DFT results

Ba5P2O2 [Ima2, No. 46] by r2SCAN+rVV10 -> spontaneous polarisation 19.6 μC/cm², switching barrier upper bound 32.8 meV/atom, polar well depth upper bound 32.8 meV/atom, ideal switching field upper bound 13.7 MV/cm, non-polar reference's energy above the crystal 32.8 meV/atom
Ga2NiV [P4/mmm, No. 123], (110) facet, film thickness 7.7 Å by DFT-LDA (remark: doubtful: it includes the strain energy of another functional's geometry) -> surface energy 1.82 J/m²
α-BiB3O6 [C2] by HSE06+BSE -> binding energy of the lowest direct exciton 0.842 eV, energy of the lowest bright exciton 4.900 eV, refractive index at 589 nm with excitons 1.996; vs experimental value: refractive index = 1.9518 (at 589 nm, greatest principal value)
Zr3MgY2N6 [C2/m, No. 12] by r²SCAN -> daylight through a 10 nm film 92 %, width of hyperbolic range 0.00 eV, mean interband ε2 from 800 to 2500 nm 5.5
half-Heusler NiYSb, vacancy on the Ni sublattice (V_Ni), at the chemical potential limit most favorable to the defect by r2SCAN with HSE06 band edges -> formation energy with Fermi level at valence band top (charge 0) 0.15 eV
YBiCu2O2S2 [P4mm] by r²SCAN -> strongest Raman line 88 cm-1, strongest Raman line percent of area 29, strongest Raman line efficiency 2900 ×10⁻⁹ per cm per sr, total Raman efficiency 10000 ×10⁻⁹ per cm per sr, mean electronic permittivity 8.40
AgPS [Pnma, No. 62], N dopant on a S site (N_S) by r2SCAN with HSE06 band edges -> transition level above valence band (0/-1) 0.05 eV, transition level below conduction band (0/-1) 0.84 eV
GeSe glass (atomic ratio Ge:Se = 38:62) by r2SCAN+rVV10 (remark: a learned potential made the glass) -> electronic dielectric constant 7.42, static dielectric constant 12.6